Computed values

Sc3Hf4Zr [Pmm2] / r2SCAN / real relative permittivity (n² − k²) at 633 nm: 3.8 / Im(ε) at 633 nm: 22